Calculated properties

Crystal & Space group & System & Method & Remark & Result \\
\hline
zinc gallium oxide Zn$_{3}$GaO$_{4}$ & I$\bar{4}$2m & - & SG4 & - & calculated electronic band gap 0.00 eV \\
interface between Sc(0001) and BaO(001) & - & - & r²SCAN+rVV10 with HSE06 band edges & - & Φ$_{Bn}$ -0.26 eV \\
PdIn & P6/mmm & - & r²SCAN+rVV10, from the Fermi surface & - & average plasma frequency 5.57 eV \\
platinum indium antimonide Pt$_{6}$InSb & P4/mmm & - & DFT (r2SCAN) & - & N(E$_{F}$) with SOC 0.41 per eV per atom \\
barium technetium fluoride BaTcF$_{6}$ & R$\bar{3}$ & - & hybrid DFT (HSE06) & - & calculated direct band gap 5.80 eV \\
Mn3Pd5Sn2 & R-3m & - & DFT (r2SCAN) & - & Mn 3d contribution to N(E$_{F}$) in states per eV per Mn atom 0.28; Pd 4d contribution to N(E$_{F}$) in states per eV per Pd atom 0.23; Sn 5s contribution to N(E$_{F}$) in states per eV per Sn atom 0.071; Sn 5p contribution to N(E$_{F}$) in states per eV per Sn atom 0.53 \\
Zr$_{3}$Fe$_{8}$In intermetallic & R3m & - & DFT (r2SCAN) & - & intraband plasma frequency 2.58 eV; square root of the mean-square Fermi velocity 2.41 ×10⁵ m/s; electrical resistivity times electron MFP 20.9 ×10⁻¹⁶ Ω m²; lowest free-carrier plasma energy 2.54 eV; ω$_{p}$,max 2.60 eV; ρλ product along the best axis 20.3 ×10⁻¹⁶ Ω m² \\
BN & F-43m & C on B's site next to a vacancy of N & DFT (r2SCAN) & C_B–v_N can rearrange into a lower defect & metastable (0/-) thermodynamic transition level above the valence band edge 4.13 eV \\
Ba$_{2}$MgAsP & Cmc2$_{1}$ & free holes & r²SCAN + SOC & - & S at carrier concentration 1e+18 cm⁻³ and T = 600 K 606 μV/K; S at carrier concentration 1e+19 cm⁻³ and T = 600 K 410 μV/K; S at carrier concentration 1e+20 cm⁻³ and T = 600 K 232 μV/K; S at carrier concentration 1e+21 cm⁻³ and T = 600 K 101 μV/K \\
silver titanium selenide AgTi$_{4}$Se$_{8}$ & F$\bar{4}$3m & - & DFT (r2SCAN) & - & Ag 4d contribution to N(E$_{F}$) in states per eV per Ag atom 0.014; Ti 3d contribution to N(E$_{F}$) in states per eV per Ti atom 0.60; Se 4p contribution to N(E$_{F}$) in states per eV per Se atom 0.044 \\
NbNi$_{14}$Al intermetallic & P4/mmm & - & DFT (r2SCAN) & - & net magnetization 0.40 μB/atom \\
platinum rhodium fluoride PtRhF$_{6}$ & P$\bar{1}$ & - & DFT (r2SCAN) & - & Pt 5d electron count per atom (filled states) 7.8; DOS-weighted average of E − E$_{VBM}$ over occupied Pt 5d states -3.16 eV; Rh 4d electron count per atom (filled states) 7.0; DOS-weighted average of E − E$_{VBM}$ over occupied Rh 4d states -2.50 eV; F 2p electron count per atom (filled states) 5.5; DOS-weighted average of E − E$_{VBM}$ over occupied F 2p states -5.26 eV \\
V6IrRh & Pm-3 & - & MACE-MPA-0 (machine-learned potential) & - & mixing enthalpy with respect to Pm$\bar{3}$n V$_{3}$Ir and Pm$\bar{3}$n V$_{3}$Rh -0.474 meV atom⁻¹ \\
AlMoSbO$_{6}$ & P$\bar{3}$1c & - & DFT (r2SCAN) & - & B$_{0}$ 229 GPa \\
Sr$_{2}$CoPd$_{3}$Al$_{4}$ intermetallic & P$\bar{4}$m2 & - & DFT-PBEsol & - & density of states within about 0.2 eV of the Fermi energy 0.640 states/eV per atom; near-E$_{F}$ spin polarization 8.80 % \\
rubidium neodymium telluride RbNdTe2 & R-3m & - & r²SCAN+rVV10 & - & principal component of the electric field gradient at the rubidium site -2.83 ×10²¹ V/m²; EFG asymmetry parameter η at the Rb site 0.00; magnitude of the Rb quadrupole coupling constant 9.14 MHz; maximum rubidium nuclear quadrupole resonance (NQR) frequency 4.57 MHz; principal component of the electric field gradient at the tellurium site -0.084 ×10²¹ V/m²; EFG asymmetry parameter η at the Te site 0.00 \\
Y$_{4}$Rh$_{7}$Sn$_{6}$ intermetallic & Im$\bar{3}$m & - & DFT (r2SCAN) & - & intraband plasma frequency Ω$_{p}$ 2.9 eV; rms electron speed at E$_{F}$ 0.34 ×10⁶ m/s; ħω_ln 14 meV; ħω̄_2 16 meV; product λ⟨ω²⟩ of electron-phonon coupling strength and mean-square phonon energy 86 meV²; phonon energy ħω where cumulative λ(ω) reaches λ/2 14 meV \\
cerium cobalt silicide CeCo2Si2 & I4/mmm & (001)-oriented surface, outermost layer a half-occupied layer of Ce, subsurface Si & DFT (r2SCAN) & - & outward displacement of the outermost Ce atoms relative to the slab centre -0.27 Å \\
Ba3Sc4O9 & R-3 & - & DFT (r2SCAN) & - & d$_{NN}$(Sc–O) 2.07 Å; d$_{NN}$(Ba–O) 2.68 Å \\
Ag$_{9}$Si$_{2}$O$_{8}$(NO$_{3}$) & P1 & - & DFT (r2SCAN) & - & mean atoms-in-molecules (AIM) basin volume for Ag 18.4 Å³; mean atoms-in-molecules (AIM) basin volume for Si 2.8 Å³; mean atoms-in-molecules (AIM) basin volume for N 5.6 Å³; mean atoms-in-molecules (AIM) basin volume for O 12.9 Å³ \\
iridium vanadium silicide Ir$_{2}$VSi & P4/mmm & - & DFT (r2SCAN) & - & N(E$_{F}$) with SOC 0.38 per eV per atom; cohesion energy calculated with SO coupling 6.13 eV/atom \\
RhSeF & P3m1 & at 600 K & r²SCAN+rVV10 & - & phononic part of the thermal conductivity 8.6 W/m·K; isotopically pure lattice thermal conductivity 8.6 W/m·K; lattice thermal conductivity at a crystallite size of 100 nm 6.6 W/m·K; lattice heat diffusivity 3.4 mm²/s; heat capacity at constant volume (C$_{v}$) 2.51 MJ/(m³ K); C$_{v}$-weighted anharmonic phonon linewidth as % of frequency 3.1 \\
CaBi4O9 & P2/c & - & r²SCAN + SOC & The undoped crystal's own electrons and holes change the coefficient by 10 μV/K or more up to 10¹⁸ per cm³ at 900 K, and the second set's often at heavier doping and lower temperature too. Those values hang on the gap, and on giving electrons and holes the same relaxation time. r2SCAN usually makes a gap too narrow. HSE06 gives these bands a gap of 2.13 eV & intrinsic Seebeck coefficient along the direction of highest electrical conductivity at 900 K -207 μV/K; Seebeck coefficient α without doping (second most conductive axis, T = 900 K) -723 μV/K \\
RuRh2Zn & I-4m2 & - & DFT (r2SCAN) & - & ρ(300 K) 16.7 μΩ·cm \\